Simulation summary

* BP, nanosheet, two stacked monolayers, same orientation, boron over hollow sites: DFT (LDA) bilayer E_bind per unit area 0.238 J/m2
* InSe, nanosheet, bilayer, 180° twist, Se above a hollow site: PBE+D3(BJ) bilayer E_bind per unit area 0.300 J/m2
* ZrNBr, nanosheet, 180°-twisted bilayer, Br-on-Br stacking: PET-OMat-S+D3(BJ) (machine-learned potential) bilayer E_bind per unit area 0.232 J/m2
* MoS₂, nanosheet, two stacked monolayers, same orientation, sulfur over hollow sites: PBE+D3(BJ) bilayer E_bind per unit area 0.503 J/m2
* Bi₂Te₃, nanosheet, double layer, interlayer rotation 180°, Te over a subsurface Te site: PBE+D3(BJ) bilayer E_bind per unit area 0.414 J/m2
* SbBiSeTe2, sheet, two layers, parallel, Te over Se: PET-MAD-S 1.6+D3(BJ) (machine-learned potential) bilayer E_bind per unit area 0.343 J/m2
* Bi2Se2Te, sheet, two layers, turned 180°, Se over Bi: PET-OMat-S+D3(BJ) (machine-learned potential) bilayer E_bind per unit area 0.332 J/m2
* Bi₂S₃, nanosheet, 180°-twisted bilayer, S-on-S stacking: PET-OMAD-S+D3(BJ) (machine-learned potential) bilayer E_bind per unit area 0.326 J/m2
* MoSeTe, nanosheet, bilayer, 180° twist, Te above a hollow site: DFT (LDA) bilayer E_bind per unit area 0.202 J/m2
* CuI, nanosheet, 180°-twisted bilayer, I-on-I stacking: PET-MAD-S 1.6+D3(BJ) (machine-learned potential) bilayer E_bind per unit area 0.204 J/m2
* GaSe, sheet, two layers, turned 180°, Se over Se: PBE+D3(BJ) bilayer E_bind per unit area 0.197 J/m2
* PbSe, nanosheet, two stacked monolayers, same orientation, lead over hollow sites: rev-vdW-DF2 bilayer E_bind per unit area 0.288 J/m2
* TlGaSeTe, nanosheet, bilayer, 180° twist, Te above a hollow site: PBE+D3(BJ) bilayer E_bind per unit area 0.335 J/m2
* WS₂, nanosheet, bilayer, 180° twist, S above a hollow site: PET-OMat-S+D3(BJ) (machine-learned potential) bilayer E_bind per unit area 0.494 J/m2
* WTe₂, nanosheet, bilayer, 0° twist, Te atop W: rev-vdW-DF2 (remark: doubtful) bilayer E_bind per unit area 0.353 J/m2
* WSeTe, nanosheet, bilayer, one layer rotated by 180°, Te directly above W: PBE+D3(BJ) bilayer E_bind per unit area 0.595 J/m2
* InS, nanosheet, bilayer, 180° twist, S above a hollow site: PBE+D3(BJ) bilayer E_bind per unit area 0.289 J/m2
* SnZnSe₂, nanosheet, bilayer, 0° twist, Se atop Zn: PET-OMAD-S+D3(BJ) (machine-learned potential) bilayer E_bind per unit area 0.545 J/m2
* PtSSe, nanosheet, 180°-twisted bilayer, Se-on-Se stacking: PET-OMat-S+D3(BJ) (machine-learned potential) bilayer E_bind per unit area 0.532 J/m2
* SnS2, sheet, two layers, turned 180°, S over S: DFT (LDA) bilayer E_bind per unit area 0.062 J/m2
* GaCBr, nanosheet, bilayer, 0° twist, Br atop C: PBE+D3(BJ) bilayer E_bind per unit area 0.288 J/m2
* BiAsSe2Te, sheet, two layers, turned 180°, Te over Se: PBE+D3(BJ) bilayer E_bind per unit area 0.250 J/m2
* C, nanosheet, two monolayers in the same orientation, carbon above carbon: DFT (LDA) bilayer E_bind per unit area 0.089 J/m2
* BiSbSe₃, nanosheet, two monolayers in the same orientation, selenium above selenium: DFT-r2SCAN (remark: doubtful: it includes the strain energy of another functional's geometry) bilayer E_bind per unit area -0.006 J/m2